Simulation summary

tetragonal Ti2MnIr2AuAl2 in No. 115 was studied in r2SCAN, where its field gradient's asymmetry (Al) equals 0.14, its quadrupole coupling size (Al) equals 2.26 MHz and its highest NQR line (Al) equals 0.674 MHz. Within r2SCAN, cubic Cu3TiSe4 in No. 215 is found to have a field gradient's asymmetry (Se) of 0.00. Within r2SCAN, rhombohedral Ca3Pt6SiB2 in No. 166 is found to have a field gradient's asymmetry (B) of 0.00. Within r2SCAN, orthorhombic barium monofluoride in No. 70 is found to have a field gradient's asymmetry (Ba) of 0.30 and a field gradient's asymmetry (F) of 0.86. Within r2SCAN, tetragonal Cu2MgAsSe4 in No. 121 is found to have a field gradient's asymmetry (As) of 0.00, a quadrupole coupling size (As) of 16.6 MHz, a highest NQR line (As) of 8.32 MHz, a field gradient Vzz (Se) of 29.9 ×10²¹ V/m² and a field gradient's asymmetry (Se) of 0.14. rhombohedral Ba2SrZn2Ga2 in No. 166 was studied in r²SCAN+rVV10, where its field gradient's asymmetry (Zn) equals 0.00, its quadrupole coupling size (Zn) equals 26.3 MHz and its highest NQR line (Zn) equals 7.90 MHz. monoclinic AgAu7In2Sb2 in No. 12 was studied in r2SCAN, where its field gradient's asymmetry (Ag) equals 0.64, its field gradient Vzz (In) equals -18.1 ×10²¹ V/m², its field gradient's asymmetry (In) equals 0.27, its quadrupole coupling size (In) equals 337 MHz and its highest NQR line (In) equals 55.9 MHz. tetragonal LiSr8 in No. 139 was studied in r2SCAN, where its field gradient's asymmetry (Li) equals 0.00. tetragonal MnCuAu in No. 107 was studied in r2SCAN, where its field gradient's asymmetry (Mn) equals 0.00, its quadrupole coupling size (Mn) equals 1.95 MHz, its highest NQR line (Mn) equals 0.586 MHz, its field gradient Vzz (Cu) equals -1.84 ×10²¹ V/m² and its field gradient's asymmetry (Cu) equals 0.00. Within r²SCAN+U, CaCu3Ni4O12 in Im-3 is found to have a field gradient's asymmetry (Ni) of 0.00, a quadrupole coupling size (Ni) of 6.60 MHz, a highest NQR line (Ni) of 3.30 MHz, a field gradient Vzz (O) of -15.5 ×10²¹ V/m², a field gradient's asymmetry (O) of 0.19 and a quadrupole coupling size (O) of 9.60 MHz. Cs2YbInI6 in Fm-3m was studied in r²SCAN+rVV10, where its field gradient's asymmetry (I) equals 0.02, its quadrupole coupling size (I) equals 405 MHz and its highest NQR line (I) equals 122 MHz. Ba4InNb3O12 in Im-3m was studied in r2SCAN, where its field gradient's asymmetry (Nb) equals 0.00, its quadrupole coupling size (Nb) equals 40.3 MHz and its highest NQR line (Nb) equals 6.72 MHz. tetragonal Pt12Ga3Si in No. 123 was studied in r2SCAN, where its field gradient's asymmetry (Si) equals 0.00. triclinic Ag2HgNpO6 in No. 2 was studied in r2SCAN, where its field gradient's asymmetry (Ag) equals 0.29. Sc12MgNi6 in Im-3 was studied in r2SCAN, where its field gradient's asymmetry (Ni) equals 0.91, its quadrupole coupling size (Ni) equals 26.0 MHz and its highest NQR line (Ni) equals 14.7 MHz. tetragonal TaPt9Zn2 in No. 123 was studied in r2SCAN, where its field gradient's asymmetry (Ta) equals 0.00, its field gradient Vzz (Zn) equals 0.45 ×10²¹ V/m² and its field gradient's asymmetry (Zn) equals 0.00.